Computed values

r2SCAN with spin–orbit coupling run on rock-salt RbCl (Fm-3m), holes finished: Seebeck coefficient at 600 K and a carrier concentration of 1e+18 cm⁻³ = 864 μV/K, Seebeck coefficient at 600 K and a carrier concentration of 1e+19 cm⁻³ = 665 μV/K, Seebeck coefficient at 600 K and a carrier concentration of 1e+20 cm⁻³ = 468 μV/K, Seebeck coefficient at 600 K and a carrier concentration of 1e+21 cm⁻³ = 275 μV/K
r2SCAN with spin–orbit coupling run on BaCeO3 (Imma), holes finished: Seebeck coefficient at 600 K and a carrier concentration of 1e+18 cm⁻³ = 696 μV/K, Seebeck coefficient at 600 K and a carrier concentration of 1e+19 cm⁻³ = 499 μV/K, Seebeck coefficient at 600 K and a carrier concentration of 1e+20 cm⁻³ = 311 μV/K, Seebeck coefficient at 600 K and a carrier concentration of 1e+21 cm⁻³ = 162 μV/K
r2SCAN with spin–orbit coupling run on calcium palladium oxide (Ca2Pd3O8) (No. 166), CB electrons (remark: The undoped crystal's own electrons and holes change the coefficient by 10 μV/K or more up to 10¹⁸ per cm³ at 900 K, and the second set's often at heavier doping and lower temperature too. Those values hang on the gap, and on giving electrons and holes the same relaxation time. r2SCAN usually makes a gap too narrow. HSE06 gives these bands a gap of 2.78 eV) finished: Seebeck coefficient at 600 K and a carrier concentration of 1e+18 cm⁻³ = -762 μV/K, Seebeck coefficient at 600 K and a carrier concentration of 1e+19 cm⁻³ = -563 μV/K, Seebeck coefficient at 600 K and a carrier concentration of 1e+20 cm⁻³ = -365 μV/K, Seebeck coefficient at 600 K and a carrier concentration of 1e+21 cm⁻³ = -166 μV/K
HSE06 with spin–orbit coupling run on CaTiSi2O7 (C2), holes finished: Seebeck coefficient at 600 K and a carrier concentration of 1e+18 cm⁻³ = 766 μV/K, Seebeck coefficient at 600 K and a carrier concentration of 1e+19 cm⁻³ = 568 μV/K, Seebeck coefficient at 600 K and a carrier concentration of 1e+20 cm⁻³ = 371 μV/K, Seebeck coefficient at 600 K and a carrier concentration of 1e+21 cm⁻³ = 184 μV/K